Formula, Space group, System, Functional, Remark, Result
amorphous GeTeSe (atomic ratio Ge:Te:Se = 30:40:30), -, -, r2SCAN+rVV10, a learned potential made the glass; this method failed its lab check; its conductivities tend to be low, Allen-Feldman thermal conductivity at 300 K 0.128 W/(m K); thermal diffusivity at 300 K 0.106 mm²/s
Cr4SiS8, No. 216, -, HSE06 hybrid DFT, -, calculated band gap 1.82 eV
La6MoO12, No. 148, "lanthanum-on-molybdenum antisite defect, at the defect's most favorable μ limit", r2SCAN with HSE06 band edges, further charges may be stable, formation energy with Fermi level at valence band top (charge -1) 4.93 eV; formation energy with Fermi level at valence band top (charge -2) 5.38 eV; formation energy with Fermi level at valence band top (charge -3) 6.34 eV
ErNiIn, No. 189, -, r2SCAN meta-GGA, -, interband ε2 (0.5 eV) 36; interband ε2 (0.75 eV) 33; interband ε2 (1 eV) 35; interband ε2 (1.25 eV) 22; interband ε2 (1.5 eV) 19; interband ε2 (2 eV) 17